Calculated properties

With r²SCAN+rVV10, we obtain for a chalcopyrite silver aluminium telluride(101) slab (terminated by Ag over Te, from the bulk band edges) a surface electron affinity of 3.57 eV.

With r2SCAN, we obtain for CaMo2O7 (P21) a formation energy from the elements of -2.38 eV/atom.

Calculations on TiCuSn2 (P4/nmm) with r2SCAN yield a real part of the dielectric constant at a wavelength of 633 nm of 3.3 and an ε_2 at 633 nm of 29.

With r²SCAN shifted to the HSE06 gap, we obtain for NaP4N7 (Pmn21) a refractive index along the a axis at 589 nm of 1.98, a refractive index for 589 nm light polarised parallel to the b-axis of 1.94 and a real part of the refractive index for E ∥ c at 589 nm of 1.95.

With r²SCAN+U+rVV10, we obtain for CoHfCl6 (C2/c) an E_above_hull of 0.0 meV per atom, a calculated density of 3.83 g/cm^3 and an E_form (SOC) of -1.701 eV/atom.

Calculations on In substituting for Ge (site 3 of 3) in Sr2Pt3AgGe4 (C222) (1 in 12) with r²SCAN+SOC (remark: doubtful: it includes the strain energy of another functional's geometry) yield a ΔE_sub of 0.04 eV.

Calculations on La3CuZn (Cmcm) with r2SCAN yield a normalized volume derivative of the magnetic moment, (V/M)(dM/dV) of 1.56 and a K of 38.8 GPa.

Calculations on Sr2Ag2Bi2Se3S3 (P-1) (2 + 2 superlattice) with r2SCAN yield an average electron effective mass of 0.32 m_0.

Calculations on Sr8PdPtAu2 (P2/m) with r2SCAN (remark: metallic, and in good metals electrons carry most of the heat) yield a Pugh's ductility index (B/G) of 2.11, a longitudinal wave speed c_L of 2.85 km/s, a transverse acoustic velocity of 1.54 km/s, a Debye sound velocity v_D of 1.71 km/s, a T_D of 149 K and an amorphous limit of the lattice thermal conductivity of 0.28 W/m-K.

Calculations on ZrInGa2 (I-4m2) with PBEsol (remark: without LO-TO splitting) yield a top zone-centre optical mode of 222 cm^-1.

Calculations on Ca5LaZn6 (Cmmm) with r2SCAN yield a L* of 82, a CIELAB a* of -4, a yellowness (b*) of 5 and a metric chroma C*_ab of 6.

Calculations on CuMo2O7 (P2/c) with HSE06, on the structure from r²SCAN+U, of the electrons alone, at long wavelengths yield a Δn of 0.135 and a refractive index of 1.900.

Calculations on Y4CAsSe2 (P2/m) with r2SCAN yield a reflectance dip wavelength of 410 nm and a R at the reflectance dip of 25 %.

Calculations on n-type carriers in lanthanum diselenide (LaSe2) (P4/nmm) with r²SCAN with spin–orbit coupling (remark: The undoped crystal's own electrons and holes change the coefficient by 10 μV/K or more up to 10²¹ per cm³ at 300 K, up to 10²¹ at 600 K and up to 10²¹ at 900 K, and the second set's often at heavier doping and lower temperature too. Those values, of which some even have their sign reversed, hang on the overlap, and on giving electrons and holes the same relaxation time. r2SCAN can close a real gap) yield a Seebeck coefficient at 300 K and a carrier concentration of 1e+21 cm⁻³ of 2 uV/K.

With r²SCAN+U, we obtain for sodium ferrate(IV) (Na4FeO4) (P-1) an elastic modulus c11 of 118 GPa, an elastic modulus c12 of 36.0 GPa, an elastic modulus c13 of 30.8 GPa, an elastic modulus c22 of 114 GPa, an elastic modulus c23 of 38.2 GPa and an elastic modulus c33 of 89.4 GPa.

Calculations on a Pd3Se2(10-14) slab (R32) with r2SCAN yield a γ_surf of 0.69 J m⁻².

Calculations on La2TiInO6 (R-3) with LDA+U yield a largest on-site spin moment of 0.825 μB.

Calculations on Ca4InGe4 (C2/c) with r2SCAN yield a germanium 4p occupation number per atom of 3.5 and a band center ε_4p − E_F of occupied Ge states of -2.26 eV.

Calculations on Ga2Te2Se (Cc) with r²SCAN and r²SCAN+rVV10 yield a high-frequency dielectric constant of 9.47, an ε_0 − ε_∞ of 3.53, a refractive index of 3.08, a Δn of 0.236, a normal-incidence reflectance below the band gap of 0.260 and an optical polarizability of 25.3 Å³ per formula unit.

Calculations on Rb2CmF6 (P-62m) with r2SCAN yield a Cm–F nearest-neighbor distance of 2.22 angstrom and a minimum Rb–F interatomic distance of 2.75 angstrom.

Calculations on an Y_Ca center in calcia (CaO) with HSE06 (remark: further charges may be stable) yield a (0/+) donor level above the valence band of 5.27 eV and a (0/+) donor level below the conduction band of 0.04 eV.

With WC, we obtain for Sc3CoCu2 (P4/mmm) a net magnetization of 0.04 Bohr magnetons per atom.

With r2SCAN, we obtain for Mg2CdZnO4 (I-42m) (+2.4% biaxial strain in the (001) plane) a frequency of the lowest Γ-point optical mode (negative values denote imaginary frequencies) of 126.8 cm^-1, a ⟨ε_∞⟩ of 3.716 and an orientationally averaged refractive index in the long-wavelength limit of 1.928.

Calculations on double perovskite Pr2MgIrO6 with r2SCAN (remark: 4f levels left out) yield an E_above_hull of 0.0 meV per atom, a calculated density of 8.02 g/cm^3 and a total mag. moment w/o 4f contribution of 1 μB per formula unit.

With r2SCAN, we obtain for Nb3Mo2Ru (P4/mmm) an unscreened plasma energy of the conduction electrons of 5.66 eV, a lowest of the three principal unscreened plasma energies of 4.86 eV, a lowest-energy plasmon of 11.29 eV, a quasi-static Q_LSPR (−ε_1/ε_2) at 633 nm of 0.16, an opaque-surface solar absorptance α_sol of 34 % and a T_vis of a 10 nm film of 13 %.

With r²SCAN+rVV10, we obtain for C12H12BrPS (P-1) a V/N of 11.1 Å³ per atom.

Calculations on TaIrSi (F-43m) (-2.25% biaxial strain in the (001) plane, other dimensions held) with HSE06 yield a computed bandgap energy of 1.12 eV.

Calculations on C12H20N2NiO12 (P-1) with r²SCAN+U+rVV10 yield a nitrogen electric field gradient (V_zz) of -3.17 ×10²¹ V/m², a quadrupole asymmetry parameter for nitrogen of 0.77, a N quadrupolar coupling constant C_Q (absolute value) of 1.56 MHz, a highest ν_NQR(N) of 1.48 MHz, a nickel electric field gradient (V_zz) of 2.60 ×10²¹ V/m² and a quadrupole asymmetry parameter for nickel of 0.51.

With r2SCAN, we obtain for calcium zirconium selenide (CaZrSe3) (Cmcm) a formation energy from the elements of -1.81 eV/atom.

With r²SCAN with HSE06 band edges, we obtain for Sr on Ba's site in Ba2Sn (Pnma) (site 4c at 0.15 0.25 0.58, in the growth that favours it most) a formation energy with the Fermi level at midgap of -0.02 eV.

Calculations on TeCl3 (Cm) with HSE06+D3 yield a V/N of 32.4 Å³ per atom.

Calculations on C15H11ClO (P-1) with HSE06 yield a computed bandgap energy of 3.01 eV.